crystal, space group, system, method, remark, result, experimental value
Rb2ZnMnF6, No. 225, -, r2SCAN+U, -, formation energy -2.94 eV per atom, -
YBi2O4F, No. 123, p-type carriers, HSE06+SOC, -, Seebeck coefficient at 900 K (doping 1e+18 per cm³) 774 μV/K; Seebeck coefficient at 900 K (doping 1e+19 per cm³) 576 μV/K; Seebeck coefficient at 900 K (doping 1e+20 per cm³) 377 μV/K; Seebeck coefficient at 900 K (doping 1e+21 per cm³) 180 μV/K, -
Pd8Pt2Sn, No. 12, -, r²SCAN, -, reflectance (450 nm) 63 %; reflectance (550 nm) 67 %; reflectance (633 nm) 71 %; reflectance (650 nm) 71 %, -
K2ZrO3, No. 62, -, r²SCAN, -, density 3.38 g/cm³; energy above competing phases -27 meV/atom; cohesive energy 5.34 eV/atom, "density = 3.3 g/cm³ (single crystal, X-ray density, X-ray diffraction)"
La2TeF4, R-3m, at 600 K, r²SCAN, -, median free path (heat carriers) 6.6 nm; median speed (heat carriers) 2.3 km/s; median lifetime (heat carriers) 2.7 ps, -
HfS2, No. 166, point defect Cl_S, r2SCAN+rVV10 with HSE06 band edges, -, transition level above valence band (+1/0) 1.76 eV; transition level below conduction band (+1/0) 0.02 eV, -
Ba3Mg3In2Ga, No. 189, -, r²SCAN, -, volume 32.7 Å³ per atom, -
K2U3O8(IO3)4, No. 2, -, r²SCAN, -, formation energy -1.79 eV per atom, -
Sr5V3O12Br, P63/m, at 300 K, r²SCAN, -, cubic forces at classical thermal displacements percent of harmonic 15, -
ordered CdTe0.5Se0.5, No. 160, at 300 K, r2SCAN+rVV10, -, lattice thermal conductivity within one 100 nm grain (a) 2.1 W/(m K); lattice thermal conductivity within one 100 nm grain (b) 2.1 W/(m K); lattice thermal conductivity within one 100 nm grain (c) 1.7 W/(m K), -
chalcopyrite In0.5Ga0.5P, No. 122, "point defect Mg_In, in the growth that favours it most", r2SCAN with HSE06 band edges, -, formation energy with Fermi level in mid gap 0.26 eV, -
BaNb2O6, Pmma, -, HSE06, -, magnetic moment 0.00 μB per atom, -
HgGa4P4Se, No. 160, +1.5% biaxial strain in the (0001) plane, r²SCAN, -, lowest optical phonon at the zone centre (negative if imaginary) 24.41 cm⁻¹, -
Ta3Mn, No. 123, -, r²SCAN, -, mean interband ε2 from 800 to 2500 nm 27, -
BaPbCdBr6, No. 163, -, r2SCAN+rVV10, -, formation energy -1.48 eV per atom, -
ML PdSe2 on a Ti3C2Cl2 electrode, -, -, r2SCAN+rVV10, -, unrelaxed work of separation 0.231 J/m²; spacing 3.28 Å; work function of the contact 4.56 eV; change of vacuum level on adding the sheet 0.0914 eV, -
ZnCo2S4, No. 227, at 300 K, r²SCAN, -, median free path (heat carriers) 180 nm; median speed (heat carriers) 3.4 km/s; median lifetime (heat carriers) 43 ps, -
Ca6Sn2NF, No. 225, -, r2SCAN+SOC, -, valence split off energy 0.36 eV; valence spin splitting 0.00 meV; valence spin splitting coefficient α 0.00 eV Å; conduction spin splitting 0.00 meV; conduction spin splitting coefficient α 0.00 eV Å, -
Ba6ON2F3, C2/m, -, r²SCAN, -, absorption of a small sphere in water (400 to 700 nm) 6.0 μm²/μm³; absorption of a small sphere in water (700 to 1350 nm) 18 μm²/μm³, -
Sc3Au2Al, No. 123, -, r²SCAN, "metallic, and in good metals electrons carry most of the heat", bulk over shear modulus 2.57; longitudinal sound speed 4.41 km/s; transverse sound speed 2.23 km/s; mean sound speed 2.50 km/s; Debye temperature 277 K; minimum lattice thermal conductivity 0.68 W/(m K), -
ordered CuGa0.5Al0.5Te2, No. 82, -, r2SCAN+SOC, "The undoped crystal's own electrons and holes change the coefficient by 10 μV/K or more up to 10¹⁸ per cm³ at 900 K, and the second set's often at heavier doping and lower temperature too. Those values hang on the gap, and on giving electrons and holes the same relaxation time. r2SCAN usually makes a gap too narrow. HSE06 gives these bands a gap of 1.39 eV", undoped Seebeck coefficient (600 K) -194 μV/K; undoped Seebeck coefficient (900 K) -101 μV/K, -
Zr6PdAs2, P-62m, -, r²SCAN, -, mean Bader basin volume (Zr) 17.6 Å³; mean Bader basin volume (Pd) 24.7 Å³; mean Bader basin volume (As) 25.6 Å³, -
Ca5VO6, C2/m, "neutral Ca vacancy (site 1 of 3), 36-atom cell, from the pure elements", HSE06, not the ground state; doubtful: it includes the strain energy of another functional's geometry, formation energy 3.36 eV, -
Cs2Ba2US6, No. 12, -, r2SCAN+rVV10, -, hole mass (along b) 1.4 m_e; hole mass (along a) 2.0 m_e; hole mass (normal to the ab plane) 5.0 m_e, -
Y3Ir2PtIn3, P-62m, -, r²SCAN, -, bulk modulus 117 GPa, -
NdCuGe2, No. 63, -, r²SCAN, -, unscreened plasma energy of free electrons 3.59 eV; least unscreened plasma energy over polarisations 2.72 eV; lowest plasmon 15.14 eV; plasmonic quality −ε1/ε2 at 633 nm 0.17; sunlight absorbed by an opaque piece 39 %; daylight through a 10 nm film 22 %, -
La2MgGaSe5, Cmc21, -, r2SCAN+rVV10, -, nearest neighbours (Ga–Se) 2.41 Å; nearest neighbours (Mg–Se) 2.64 Å; nearest neighbours (La–Se) 3.04 Å, -
Li2O(111) [Fm-3m] with a Pb(111) [Fm-3m] overlayer, -, -, r2SCAN+rVV10, -, shortest distance across 3.01 Å; interface dipole 0.834 eV, -
MoCrGaC, No. 186, -, r²SCAN, -, mean Bader basin volume (Mo) 13.9 Å³; mean Bader basin volume (Cr) 9.8 Å³; mean Bader basin volume (Ga) 17.2 Å³; mean Bader basin volume (C) 9.7 Å³, -
Sr6TiO8, No. 225, point defect V_Ti, r2SCAN with HSE06 band edges, -, transition level above valence band (-3/-4) 2.18 eV; transition level below conduction band (-3/-4) 2.57 eV, -
Mg2Pd3Au3, No. 47, -, r²SCAN, -, colour CIELAB (L*) 83; colour CIELAB (a*) 0.00; colour CIELAB (b*) 4; colour CIELAB (C*) 4, -
TiRhAl5, No. 123, -, r²SCAN, -, phonon-limited resistivity at 300 K 14.7 μΩ cm, -